Simulation summary

Q: What does r2SCAN with the coupling to phonons give for Hf2TiN2 (R-3m)?
A: The Sommerfeld constant γ from r2SCAN is 4.62 mJ/(mol K²).

Task: estimate the r2SCAN+rVV10 result for Sn2GeTe3 (P-3m1).
Answer: electron DOS mass mde 1.4 mₑ, effective DOS Nc (T = 300 K) 4.2e+19 per cm³, energy offset of the second conduction band from the first 0.00 eV, effective mass of holes 0.024 mₑ, hole DOS effective mass 0.029 mₑ and effective valence band density of states (300 K) 1.2e+17 per cm³

Task: estimate the CHGNet 0.3.0 (machine-learned potential) result for MnGaO₃ (P6₃/mmc) (lattice fixed to that of NiGaO₃).
Answer: softest optical mode frequency at q = 0 (negative if unstable) -54.62 cm-1

Task: estimate the PBEsol result for Au₄In₇Sn (P4̄3m).
Answer: bulk modulus B 71 GPa

Q: What does vdW-DF-cx give for a neutral O vacancy (site 2 of 9) in YZr₄O₉ (P1) (28-atom host supercell)?
A: The electronic density of states near the Fermi level (within about 0.4 eV) is 0.197 states/eV per atom.

Q: What does r2SCAN give for CaRhAl (Pnma)?
A: The Ca 3d partial density of states at the Fermi level per eV per Ca atom is 0.27, the Rh 4d partial density of states at the Fermi level per eV per Rh atom is 0.40 and the Al 3p partial density of states at the Fermi level per eV per Al atom is 0.52.

Q: What does r2SCAN give for ZrNi₅ (P6/mmm)?
A: The μ_Zr is -0.08 Bohr magnetons.

Task: estimate the PBEsol result for a neutral Ga-on-In antisite in InGa₄BP₆ (P3m1) (pure-element reservoirs, 48-atom supercell).
Answer: E_form -0.8 eV